DFT results

RbO (Immm) was studied in GGA-PBE, where its unit cell volume equals 188.0 Å³ and its number of atoms in the cell equals 8. Within r²SCAN, orthorhombic CaIrGa$_4$ (Pmma, #51) is found to have a unit cell volume (12 atoms) of 219.0 Å³. Within r²SCAN, monoclinic KLiSi$_2$O$_5$ (Cm, #8) is found to have a unit cell volume of 240.8 Å³, a number of formula units Z of 2 and a volume per atom of 13.38 Å³. rhombohedral W$_2$GaC (R3m, #160) was studied in SevenNet-0 (machine-learned potential), where its volume of the conventional unit cell (hexagonal axes) equals 160.9 Å³ and its number of formula units Z equals 3. Within r2SCAN+rVV10, orthorhombic CuBe$_2$BS$_4$ (Pmn2$_1$, #31) is found to have a conventional cell volume of 227.0 Å³, a number of formula units Z of 2 and a volume per atom of 14.19 Å³. Within PBEsol+D3(BJ), trigonal PbHg$_2$Te$_3$ (P$\bar{3}$m1, #164) is found to have a conventional cell volume of 166.6 Å³ and a number of atoms in the cell of 6. Within r²SCAN, RuBe4Cd3Sn8P16 (I-4) is found to have a conventional cell volume (Z = 2) of 1417 Å³ and a volume per atom of 22.14 Å³. trigonal Sr$_3$RuSb$_2$O$_6$ (P$\bar{3}$m1, #164) was studied in r²SCAN, where its unit cell volume equals 185.4 Å³ and its number of formula units Z equals 1. cubic InCo$_7$O$_{12}$ (Im$\bar{3}$, #204) was studied in PBE+U, where its unit cell volume equals 366.0 Å³ and its number of atoms in the cell equals 40. Within HSE, PrZrO2N (P21/c) is found to have a volume of the unit cell of 276.4 Å³ and a number of atoms in the cell of 20. Within MS1, monoclinic CsKLi$_2$ZrSe$_4$ (P2, #3) is found to have a volume of the conventional unit cell (Z = 1) of 285.8 Å³. monoclinic In$_2$Ga$_3$As$_2$N$_3$ (C2, #5) was studied in GGA-PBEsol, where its unit cell volume (Z = 2) equals 336.9 Å³.